dysprosium orthoaluminate (Pnma) by PBE0 (remark: 4f levels left out) => theoretical least direct gap 8.27 eV, theoretical band gap with spin-orbit coupling 8.20 eV
PbGaTaO5 (C2/c) by HSE06 hybrid DFT => theoretical least direct gap 4.10 eV, theoretical band gap with spin-orbit coupling 3.73 eV, theoretical least direct gap with spin-orbit coupling 3.97 eV
Zr6AsCl15 (Im-3m) by HSE06 hybrid DFT => theoretical least direct gap 1.88 eV, theoretical band gap with spin-orbit coupling 1.85 eV
KGeTaS5 (P-1) by HSE06 hybrid DFT => theoretical least direct gap 1.67 eV, theoretical band gap with spin-orbit coupling 1.66 eV, theoretical least direct gap with spin-orbit coupling 1.66 eV